[N12-SX] TlScGeCl6, (11-20) surface slab, slab thickness of about 10 Å, surface indexed in the ordered cell: calculated lowest direct band-gap energy E_dir = 4.206 eV
[TASK] Ag3TaS3Te (space group R3m): calculated lowest direct band-gap energy E_dir = 2.504 eV
[HSE06+D3(BJ)] C5H16N2O10P2 (space group P-1), at 0.5 gigapascals: calculated lowest direct band-gap energy E_dir = 5.745 eV
[HSE] Ga4CO4 (space group I-4), uniaxial strain ε = +0.5% along [110]: calculated lowest direct band-gap energy E_dir = 3.510 eV